LuTaO4 [P2/c], temperature: 300; Boltzmann equation in PET-MAD, on a structure that the potential relaxed and DFT didn't; wave-like tunneling fraction of κ$_{L}$ at 300 K from the Boltzmann transport equation with a machine learning potential: 6.19 %; four-phonon scattering rate normalized to the total rate for heat-carrying phonons at 300 K (BTE with MLP force constants): 4.0 %; mean free path above which phonons carry half of the heat at 300 K (Boltzmann transport, machine-learned potential): 18.2 nm; κ$_{lat}$ (a axis, 300 K, MLIP-BTE): 6.26 W/m-K; κ$_{L}$ along b at 300 K (BTE, MLIP): 3.29 W/m-K; c-axis lattice thermal conductivity at 300 K from the Boltzmann transport equation with a machine-learned potential: 6.96 W/m-K